Calculated properties

Q: What does r2SCAN give for orthorhombic RhPd$_{2}$Al$_{4}$ (No. 65)?
A: The interband imaginary permittivity ε″ at 3 eV is 5.6 and the interband imaginary permittivity ε″ at 5 eV is 7.3.

Task: estimate the r2SCAN result for Mg3Ag2Zn (Cmmm).
Answer: ε$_{1}$ at 633 nm -27 and imaginary relative permittivity (2nk) at 633 nm 19

Task: estimate the r2SCAN+U and HSE06 result for Ba2CoB6O12 (R-3).
Answer: electronic part of the relative permittivity (ε$_{el}$) 2.87, ionic part of the relative permittivity 4.45, refractive index n 1.69, birefringence magnitude 0.113, normal-incidence reflectance below the band gap 0.066 and electronic polarisability 22.1 Å³ per formula unit

Q: What does r2SCAN+rVV10 give for Pm-3n Mo3Ga(100) on Pmc21 AlGaN2(010) [wurtzite (10-10)]?
A: The shortest interatomic distance across the interface is 2.01 Å and the interfacial dipole shift is -0.09 eV.

Task: estimate the BEEF-vdW result for triclinic V$_{2}$MoSe$_{6}$ (No. 1) (Cm order) (remark: doubtful: it includes the strain energy of another functional's geometry).
Answer: ΔE relative to the C2/m configuration 12.17 meV/atom

Task: estimate the r2SCAN result for cubic SrAg$_{3}$Ti$_{4}$O$_{12}$ (No. 204).
Answer: Ti–O nearest-neighbor distance 1.97 Å, Ag–O nearest-neighbor distance 2.18 Å and Sr–O nearest-neighbor distance 2.66 Å

Q: What does HSE06+SOC give for the Hg$_{0.25}$Zn$_{0.75}$Se/Zn$_{0.9375}$Mg$_{0.0625}$Se heterojunction, strained to GaAs (001)?
A: The CBO (Zn$_{0.9375}$Mg$_{0.0625}$Se relative to Hg$_{0.25}$Zn$_{0.75}$Se) is 0.604 eV, the VBO (Hg$_{0.25}$Zn$_{0.75}$Se relative to Zn$_{0.9375}$Mg$_{0.0625}$Se) is 0.307 eV, the theoretical energy gap of Hg$_{0.25}$Zn$_{0.75}$Se is 1.459 eV and the theoretical energy gap of Zn$_{0.9375}$Mg$_{0.0625}$Se is 2.371 eV.

Q: What does r2SCAN give for tetragonal Zr$_{2}$Pt$_{9}$Al (No. 123)?
A: The interband imaginary permittivity ε″ at 3 eV is 24 and the interband imaginary permittivity ε″ at 5 eV is 9.3.

Task: estimate the r2SCAN result for tetragonal Cr$_{3}$Rh$_{4}$Ir (No. 139).
Answer: magnetic moment 0.00 μ_B/atom

Task: estimate the LDA result for the (11$\bar{2}$0) facet of trigonal CsInVCl$_{6}$ (No. 149) (13.0 Å film) (remark: not the ground state; doubtful: it includes the strain energy of another functional's geometry).
Answer: surface energy 0.34 J/m²

Task: estimate the r2SCAN result for NiPt4Zn3 (I4/mmm).
Answer: theoretical VBM–CBM gap 0.00 eV

Q: What does r2SCAN give for rhombohedral Li$_{3}$Mg$_{3}$In$_{2}$ (No. 160)?
A: The average interband contribution to Im(ε) in the 800–2500 nm range is 10.

Task: estimate the r2SCAN result for EuZrSe3 (Pnma).
Answer: electronic density of states at the Fermi level N(E$_{F}$) 0.43 per eV per atom

Task: estimate the r2SCAN+SOC result for electrons in minyulite (KAl$_{2}$(PO$_{4}$)$_{2}$F·4H$_{2}$O).
Answer: maximum PF/τ at 300 K 3.1 ×10¹⁰ W/(m K² s), maximum PF/τ at 600 K 8.5 ×10¹⁰ W/(m K² s) and maximum PF/τ at 900 K 16 ×10¹⁰ W/(m K² s)

Task: estimate the r2SCAN result for trigonal AgPd$_{2}$S$_{3}$ (No. 164).
Answer: elastic stiffness constant C$_{11}$ 117 GPa, elastic stiffness constant C$_{12}$ 49.8 GPa, elastic stiffness constant C$_{13}$ 51.4 GPa, elastic stiffness constant C$_{33}$ 78.7 GPa, elastic stiffness constant C$_{44}$ 17.0 GPa and elastic stiffness constant C$_{14}$ 8.7 GPa

Q: What does r2SCAN+U and HSE06 give for MnPO4 (C2/c)?
A: The static dielectric constant ε$_{0}$ is 8.7.

Task: estimate the G₀W₀@r2SCAN (with r2SCAN's spin-orbit coupling added) result for tetragonal BaTiO$_{3}$ (No. 99).
Answer: theoretical difference between the direct and fundamental band gaps (G0W0+SOC) 0.45 eV

Task: estimate the HSE06 result for triclinic C$_{4}$H$_{6}$O$_{2}$S$_{4}$ (No. 2).
Answer: theoretical min. direct gap 4.66 eV and theoretical E$_{gap}$ with SO coupling 4.60 eV

Task: estimate the r2SCAN result for orthorhombic Cu$_{2}$SnSe$_{2}$S (No. 36) (at 300 K).
Answer: frequency ω at which the normalized cumulative κ$_{L}$ of 100 nm grains reaches 50% 40 1/cm and frequency ω at which the normalized cumulative κ$_{L}$ of 100 nm grains reaches 90% 85 1/cm

Task: estimate the r2SCAN result for BaIr2Zn2 (I4/mmm).
Answer: barium 5d density of states at the Fermi energy per eV per barium atom 0.13, iridium 5d density of states at the Fermi energy per eV per iridium atom 0.28 and zinc 3d density of states at the Fermi energy per eV per zinc atom 0.008

Q: What does r2SCAN0 give for monoclinic PdSi$_{7}$O$_{16}$ (No. 5)?
A: The volume is 15.0 Å^3/atom.

Task: estimate the PBE0 result for a La–Y defect pair (La$_{Ca}$–Y$_{Ca}$) in cubic CaF$_{2}$ (remark: the host may rearrange around La_Ca–Y_Ca(-1); the host may rearrange around La_Ca–Y_Ca(-2); at or just beyond a band edge in HSE06).
Answer: double acceptor level (-1/-2) above E$_{v}$ 9.93 eV and double acceptor level (-1/-2) below E$_{c}$ 0.28 eV

Task: estimate the r2SCAN+rVV10 shifted to the HSE06 gap result for monoclinic Pa$_{2}$SeCl$_{8}$ (No. 12).
Answer: refractive index extrapolated to infinite wavelength 1.95, electronic part of the relative permittivity (ε$_{el}$) 3.81, refractive index n (λ = 589 nm) 2.10, long-wavelength refractive-index anisotropy 0.253, Δn at 589 nm 0.451 and direct absorption edge (α = 1 μm⁻¹) 2.72 eV

Task: estimate the r2SCAN+U result for rhombohedral NiGa$_{2}$O$_{4}$ (No. 160).
Answer: E$_{hull}$ 65 meV/atom and ρ 6.08 g/cm^3